Calculations on 2H-BaNiO3 (space group P63/mmc) (-1% [0001] uniaxial strain) with SevenNet-0 (machine-learned potential) yield a lowest ω_opt(Γ) (< 0 if imaginary) of 43.32 1/cm.
With r²SCAN+U, we obtain for Na2PbNiO4 (space group P2/m) an E_hull of 21 meV/atom, a density of 6.56 g cm⁻³ and an energy of formation including the spin-orbit interaction of -1.434 eV/atom.
With r2SCAN, we obtain for the 119Sn Mössbauer spectrum of Ca16Mg3Sn13 (space group Amm2) an average Mössbauer isomer shift (IS) referenced to CaSnO3 or SnO2 of 1.92 mm/s.
With r²SCAN with HSE06 band edges, we obtain for Al incorporated on the Sn sublattice in BaSnF6 (space group R-3) (remark: further charges may be stable) a no-phonon line energy for electron trapping by the defect in charge state 0 of 4.51 eV, a relaxation energy E_rel (electron capture, initial charge 0) of 2.68 eV, a mean energy of the phonons coupled to electron capture by a center of charge 0 of 56 meV, a lower bound on the electron–phonon coupling strength (Huang–Rhys S) for electron capture at defect charge 0 of 48.1, a classical nonradiative multiphonon (NMP) barrier for electron capture in charge state 0 of 0.31 eV and an emission peak energy for radiative electron capture in charge state 0 of 1.83 eV.